Computed values

Crystal, Theory, Result
"tetragonal TaP (001)/wurtzite-stannite Cu2MgSiSe4 (010) stack, coincidence cell 3", r2SCAN+rVV10, closest atomic contact across the interface 2.50 Å
hexagonal Mg (10-10)/chalcopyrite CuBS2 (101) stack, r2SCAN+rVV10, closest atomic contact across the interface 2.41 Å; dipole-induced potential shift at the interface -0.558 eV
"P312 SrGeTeO6(11-22) on Fd-3m C(111), fit 2", r2SCAN+rVV10, closest atomic contact across the interface 1.35 Å
tetragonal Ta2Ni (101)/tetragonal CuGaS2 (101) stack, r2SCAN+rVV10, closest atomic contact across the interface 2.15 Å; dipole-induced potential shift at the interface -0.11 eV
tetragonal CuAlS2 (110)/cubic C (110) stack, r2SCAN+rVV10, closest atomic contact across the interface 1.86 Å
"Pnma Cs2S(001) on Fd-3m Si(111), fit 3", r2SCAN+rVV10, closest atomic contact across the interface 2.16 Å
cubic ScAl3 (111)/hexagonal MoS2 (0001) stack, r2SCAN+rVV10, closest atomic contact across the interface 2.63 Å; dipole-induced potential shift at the interface -0.39 eV
hexagonal Ta4AlC3 (0001)/cubic HfO2 (111) stack, r2SCAN+rVV10, closest atomic contact across the interface 2.16 Å; dipole-induced potential shift at the interface 1.48 eV
tetragonal Ba2ZnN2 (001)/tetragonal AgLaOS (001) stack, r2SCAN+rVV10, closest atomic contact across the interface 2.18 Å; dipole-induced potential shift at the interface -1.50 eV
rhombohedral Ba2BiSbO6 (01-12)/chalcopyrite MgGeAs2 (001) stack, r2SCAN+rVV10, closest atomic contact across the interface 1.88 Å
C15 YPt2 (111)/orthorhombic SrV2O6 (001) stack, r2SCAN+rVV10, closest atomic contact across the interface 2.13 Å; dipole-induced potential shift at the interface -1.29 eV
δ-NbN (100)/wurtz-stannite Cu2CdSiS4 (010) stack, r2SCAN+rVV10, closest atomic contact across the interface 2.01 Å; dipole-induced potential shift at the interface -0.80 eV
orthorhombic Zr3AlN (021)/cubic MgS (100) stack, r2SCAN+rVV10, closest atomic contact across the interface 2.66 Å; dipole-induced potential shift at the interface 1.44 eV
tetragonal HfSiS (001)/cubic PbS (110) stack, r2SCAN+rVV10, closest atomic contact across the interface 3.18 Å; dipole-induced potential shift at the interface 0.26 eV
"tetragonal ZnSiAs2 (100)/tetragonal ZnGeP2 (100) stack, coincidence cell 3", r2SCAN+rVV10, minimum atom–atom separation across the interface 2.26 Å
δ-NbN (100)/rhombohedral NaScO2 (10-14) stack, r2SCAN+rVV10, closest atomic contact across the interface 2.12 Å; dipole-induced potential shift at the interface 1.48 eV
Pm-3m Pd3Sn(100) on P4mm BaTiO3(100), r2SCAN+rVV10, closest atomic contact across the interface 2.20 Å; dipole-induced potential shift at the interface 0.252 eV
P63/mmc V2AlC(0001) on Pnma GeSe(100), r2SCAN+rVV10, closest atomic contact across the interface 2.42 Å; dipole-induced potential shift at the interface 1.27 eV
Td-WTe2 (001)/cubic BeSe (110) stack, r2SCAN+rVV10, closest atomic contact across the interface 3.54 Å; dipole-induced potential shift at the interface 0.0269 eV
TaN (10-11) (P-6m2)/orthorhombic MoO3 (100) stack, r2SCAN+rVV10, closest atomic contact across the interface 1.82 Å; dipole-induced potential shift at the interface -2.36 eV
"cubic TiN (100)/cubic Li3Sb (110) stack, coincidence cell 2", r2SCAN+rVV10, closest atomic contact across the interface 1.98 Å; dipole-induced potential shift at the interface -1.13 eV
tetragonal AgLaOS (001)/tetragonal CaO2 (001) stack, r2SCAN+rVV10, closest atomic contact across the interface 2.39 Å
hexagonal Ti (0001)/rhombohedral NiTiO3 (0001) stack, r2SCAN+rVV10, closest atomic contact across the interface 1.94 Å
hexagonal Cd (0001)/antifluorite Na2O (111) stack, r2SCAN+rVV10, closest atomic contact across the interface 2.28 Å; dipole-induced potential shift at the interface 1.99 eV
marcasite-type CuSe2 (010)/tetragonal RbAgO (101) stack, r2SCAN+rVV10, closest atomic contact across the interface 2.79 Å; dipole-induced potential shift at the interface 2.48 eV
cubic YB6 (110)/tetragonal CaO2 (001) stack, r2SCAN+rVV10, closest atomic contact across the interface 1.29 Å; dipole-induced potential shift at the interface 1.12 eV
Fm-3m TiN(100) on P4/nbm BaAl2Te4(100), r2SCAN+rVV10, closest atomic contact across the interface 3.14 Å; dipole-induced potential shift at the interface -0.688 eV
"B2 TbMg (110)/tetragonal ZrO2 (101) stack, coincidence cell 3", r2SCAN+rVV10, closest atomic contact across the interface 1.99 Å; dipole-induced potential shift at the interface 0.360 eV
fcc Rh (100)/c-BN (110) stack, r2SCAN+rVV10, closest atomic contact across the interface 2.09 Å; dipole-induced potential shift at the interface -0.25 eV
β-Mo2N (001)/cubic InAs (100) stack, r2SCAN+rVV10, closest atomic contact across the interface 2.62 Å; dipole-induced potential shift at the interface -1.81 eV
"L12 NbRh3 (110)/cubic GaSb (110) stack, coincidence cell 2", r2SCAN+rVV10, closest atomic contact across the interface 2.33 Å
Fm-3m NdS(100) on P42/nmc HfO2(001), r2SCAN+rVV10, closest atomic contact across the interface 2.43 Å; dipole-induced potential shift at the interface -1.59 eV